Simulation summary

Crystal, Symmetry, System, Method, Remark, Energy of formation [eV per atom], experiment
mackinawite (FeS), -, -, BEEF-vdW, -, -0.44, "FeS (α, P-62c): formation enthalpy -23.9 kcal/mol (298 K)"
Lu1.5In0.5Si2O7, C2/m, random alloy, r2SCAN, -, -3.24, -
MoO3, P2/c, nonmagnetic calculation, r2SCAN+rVV10, -, -2.09, "MoO3 (Pnma): formation enthalpy -756 kJ/mol, or -1.96 eV/atom (298 K)"
Li5NaS6Zn3, P31m, -, r2SCAN, -, -1.26, -
Zr7TiN4, Imm2, -, r2SCAN, -, -1.37, -
O5PV, P4/nmm, -, r2SCAN+D3(BJ), -, -2.42, O5PV (phase not stated): formation enthalpy -1658.5 kJ/mol (298 K)
Pt2S3Te3Zr, P3m1, -, r2SCAN+rVV10, -, -0.73, -
FeCo4Ga5, P4/mmm, -, HSE06, doubtful: it includes the strain energy of another functional's geometry, 0.00, -
barite-type O4PbS, -, -, "r2SCAN, corrected for spin-orbit coupling", -, -1.52, "formation enthalpy -219.9 kcal/mol (BaSO4 type, 298 K)"
RbBiF4, Pnma, -, r2SCAN, -, -2.77, -
KGaThBr6, P-31c, -, r2SCAN+rVV10, -, -1.63, -
C2CoHf4, Cmcm, -, r2SCAN, -, -0.70, -